A neutral molybdenum-on-tantalum antisite in TaMo₄Si₃ (tantalum molybdenum silicide) in No. 15 (32-atom cell, μ_i = μ_i(pure element)) was studied in PET-MAD-S 1.6 (machine-learned potential), where its E_f equals -0.15 eV.
Within r2SCAN meta-GGA, ThH₂S in No. 59 is found to have a max. principal κ_L (300 K, BTE, r2SCAN) of 19.58 W m-1 K-1.
Within r2SCAN+rVV10 shifted to the HSE06 gap, Rb₂PaI₅Cl in No. 107 is found to have a n_∞ of 1.83, an optical permittivity ε_opt of 3.34, an index of refraction at 589 nm of 1.87, a static electronic birefringence of 0.022, a Δn at 589 nm of 0.024 and a ν_d of 29.
Within r2SCAN meta-GGA, RhPtGe₂ (rhodium platinum germanide) in No. 11 is found to have a D(E_F) of 0.14 per eV per atom.
Ca₂MnV₂O₈·2H₂O in No. 2 was studied in r2SCAN+U, where its site-resolved magnetic moment (Mn) equals 4.18 μB and its site-resolved magnetic moment (V) equals 0.04 μB.
Within HSE06+D3, SiH₄ in No. 217 (at p = 1 GPa) is found to have a lattice parameter a of 4.885 Å, a ρ_calc of 0.915 g cm⁻³, an average nearest-neighbor distance of 1.478 Å and an average of the 4 shortest interatomic distances from the Si site of 1.478 Å.
Sr₂ScSbO₆ in No. 87 was studied in r2SCAN meta-GGA, where its m_n* parallel to the (001) plane equals 0.61 m₀ and its m_e* along c equals 0.65 m₀.
Within r2SCAN meta-GGA, TaRuSi (tantalum ruthenium silicide) in No. 46 is found to have a Ta 5d projected DOS at the Fermi level (states/eV per Ta atom) of 0.84, a Ru 4d projected DOS at the Fermi level (states/eV per Ru atom) of 0.72 and a Si 3p projected DOS at the Fermi level (states/eV per Si atom) of 0.10.
Within HSE06 hybrid DFT, CaSnCl4 in C2/m (remark: doubtful: it includes the strain energy of another functional's geometry) is found to have a formation enthalpy of -1.73 eV per atom.
Within r2SCAN meta-GGA, Cu₃TaTe₃Se in No. 160 is found to have a Kurtz–Perry effective second-harmonic generation coefficient d_KP of 21.7 pm/V, a max. d_SHG (all polarizations parallel) of 31.5 pm/V and a nonlinear optical Miller delta δ_M of 0.055 pm/V.
Pb₂Lu₂ZnW₂O₁₂ in No. 148 (in the unit cell of Pb₂La₂ZnW₂O₁₂) was studied in GGA-PBEsol, where its average nearest-neighbor distance equals 2.038 Å and its average of the 9 shortest interatomic distances from the Lu site equals 2.478 Å.
Within r2SCAN meta-GGA, MgZn2Sc2O6 in R3m (on the lattice of MgZn2In2O6) is found to have a lowest zone-center optical phonon frequency (negative if imaginary) of 74.17 cm⁻¹, a mean high-frequency relative permittivity of 3.880, a directionally averaged long-wavelength refractive index of 1.970 and an extraordinary minus ordinary refractive index of -0.046.